First-principles data

r2SCAN+rVV10 gives CH₃NdO₇S (P4₃) a ΔHf of -1.8 eV atom⁻¹. DFT-HSE06 gives MgTa2O6 (P42/mnm) a ΔHf of -3.0 eV atom⁻¹. DFT (LDA) predicts that half-Heusler CuMgSb has a ΔHf of -0.3 eV atom⁻¹. MACE-MPA-0+D3(BJ) (machine-learned potential) predicts that Cu₂LuLaO₂S₂ (P4mm) has a ΔHf of -2.2 eV atom⁻¹. DFT-r2SCAN gives Y₅Si₃N₉ (Cmce) a ΔHf of -1.6 eV atom⁻¹. r2SCAN+U gives NiCuRb₂Cl₆ (I4/mmm) a ΔHf of -1.4 eV atom⁻¹. rVV10 predicts that AlGeTe3 (C2/m) has a ΔHf of -0.2 eV atom⁻¹. DFT-r2SCAN predicts that Ni₃Fe₄ (P1̄) has a ΔHf of -0.1 eV atom⁻¹. DFT-r2SCAN gives InCo₆N₃ (P4/nmm) a ΔHf of 0.1 eV atom⁻¹. r2SCAN+U gives CuNiF4 (Cmmm) a ΔHf of -2.1 eV atom⁻¹. DFT-r2SCAN predicts that Ga₂Pd₂Ca (P4/nmm) has a ΔHf of -0.8 eV atom⁻¹. HSE06+D3 gives AlN (Fm3̄m) a ΔHf of -1.5 eV atom⁻¹. As measured, AlN (P63mc) has a formation enthalpy of -76.47 kcal/mol (single crystal, 298.15 K, direct nitridation calorimetry).